First-principles data

Formula	Space group	System	Functional	Remark	Formation energy with Fermi level in mid gap [eV]
CdSb-type ZnSb	-	Sb-site N, defect formation energy minimized over growth conditions	r2SCAN with HSE06 band edges	-	2.61
GaAgTeSe	Cc	vacancy on the Te sublattice, defect formation energy minimized over growth conditions	r2SCAN+rVV10 with HSE06 band edges	-	1.95
AgAsTeO6	P-31c	Sb on Te's site, in equilibrium with the phases into which the crystal would decompose	r2SCAN with HSE06 band edges	further charges may be stable	0.74
Rb2SbB3O8	P2_1/c	vacancy on the O sublattice, Wyckoff 4e, fractional coordinates (0.05, 0.65, 0.71), defect formation energy minimized over allowed chemical potentials	r2SCAN with HSE06 band edges	further charges may be stable	1.10
AuAlTe2	P42/m	I on Te's site, in the growth that favours it most	r2SCAN+rVV10 with HSE06 band edges	-	1.29
C32H28F6N8O4Zn	P-1	vacancy on the F sublattice, 2i, frac. coords. 0.5 1.0 0.66, atomic μ fixed by the host's decomposition phases	r2SCAN+rVV10 with HSE06 band edges	-	0.69
Cu2HgGeSe2S2	C2	Li on Hg's site, in the growth that favours it most	r2SCAN with HSE06 band edges	-	0.17
ZnSnSb2	I-42d	Sb on Zn's site, in the growth that favours it most	r2SCAN+rVV10 with HSE06 band edges	further charges may be stable	1.94
Rb2Te3	Pnma	vacancy on the Rb sublattice, defect formation energy minimized over growth conditions	r2SCAN+rVV10 with HSE06 band edges	further charges may be stable	0.58
CdAg2GeTe2Se2	C2	vacancy on the Te sublattice, defect formation energy minimized over growth conditions	r2SCAN+rVV10 with HSE06 band edges	further charges may be stable	1.73
YCoO3	Pnma	N on O's site, site 8d at 0.2 0.55 0.69, in equilibrium with the phases into which the crystal would decompose	r2SCAN with HSE06 band edges	-	3.94
Ga2GeSe	I-42d	Se-site N, defect formation energy minimized over growth conditions	r2SCAN with HSE06 band edges	-	1.63
ordered Sc0.5Al0.5N	Pmc2_1	Al on the N site, Wyckoff position 2a at (0, 0.18, 0.56), chemical potentials most favourable to the defect	r2SCAN with HSE06 band edges	further charges may be stable	3.01
Ag2InGaO4	P-3m1	N on O's site, site 2d at 1/3 2/3 0.42, in equilibrium with the phases into which the crystal would decompose	r2SCAN with HSE06 band edges	further charges may be stable	4.81
Ga2Si2O7	P2_1/c	native O interstitial, defect formation energy minimized over growth conditions	r2SCAN with HSE06 band edges	further charges may be stable	3.29
ordered SnTe0.5S1.5	C2/m	Te-site F, defect formation energy minimized over growth conditions	r2SCAN+rVV10 with HSE06 band edges	further charges may be stable	0.01